DFT results

Q: What does r2SCAN give for silver tetrafluoroaurate (I4/mcm, No. 140)?
A: The shear modulus is 15.5 GPa, the Young's modulus is 42.3 GPa, the Poisson ratio is 0.36, the density is 7.17 g/cm³, the hydrostatic bulk modulus is 51.6 GPa and the universal anisotropy index is 0.28.

Task: estimate the r2SCAN+U and HSE06 result for VZnF6 (P-1, No. 2).
Answer: highest polar longitudinal frequency 737 cm-1

Q: What does HISS give for gamma-CuTi-type AgTi (under uniaxial strain of +1.6% in the [110] direction)?
A: The computed band gap is 0.00 eV.

Q: What does HSE06 give for Se impurity on the As site at the Pt(001)/GaAs(001) interface (incorporated dose: 1.56x10^14 at/cm2) (remark: a coarse k-mesh; a lone dopant may differ; an idealized interface; the same calculation in r2SCAN failed its lab check on Si and Ge)?
A: The shift of the electron barrier (doped less clean) is 0.03 eV.

Q: What does r2SCAN+rVV10 give for Pd4Sr3Sb4 (Pmmm, No. 47)?
A: The colour CIELAB (L*) is 68, the colour CIELAB (a*) is 0.00, the colour CIELAB (b*) is -2 and the colour CIELAB (C*) is 2.

Task: estimate the HSE03 result for Na2KP (Pmmn, No. 59).
Answer: bulk modulus 18 GPa

Task: estimate the r2SCAN+rVV10 result for the (10-1) surface of SbAs3Se6 (P21/m) (ending in Se over Sb, Se and AsSe, from the bulk band edges).
Answer: surface electron affinity 4.37 eV

Task: estimate the r2SCAN result for Sn4Pt3NiLa2 (P-4m2, No. 115).
Answer: reflectance (450 nm) 38 %, reflectance (550 nm) 52 %, reflectance (633 nm) 50 % and reflectance (650 nm) 51 %

Q: What does r2SCAN give for 3R-MoSeS (R3m)?
A: The rms displacement along one axis (S, 0 K) is 4.5 pm, the rms displacement along one axis (S, 300 K) is 7.6 pm, the rms displacement along one axis (Se, 0 K) is 3.7 pm, the rms displacement along one axis (Se, 300 K) is 7.5 pm, the rms displacement along one axis (Mo, 0 K) is 3.2 pm and the rms displacement along one axis (Mo, 300 K) is 6.6 pm.

Task: estimate the the Bethe-Salpeter equation (on r2SCAN's bands) result for AlGaCuF7 (Cc, No. 9).
Answer: binding energy of the lowest singlet exciton by the Bethe-Salpeter equation 1.908 eV, height of the lowest singlet exciton above the lowest triplet 744.2 meV, best-polarised oscillator strength of the first bright exciton 1.3 per nm³, total oscillator strength of the first bright exciton 0.43 per nm³, separation of the lowest singlet from the first that isn't dark 1230 meV and height of the first bright exciton above the lowest singlet 1467 meV

Q: What does r2SCAN+U give for V3CeBa4O12 (Im-3m, No. 229)?
A: The magnetic moment is 0.15 μB/atom.

Q: What does r2SCAN give for Sr10MgRu4O20 (I4/m)?
A: The distance to the next valence band of its spin is 0.55 eV.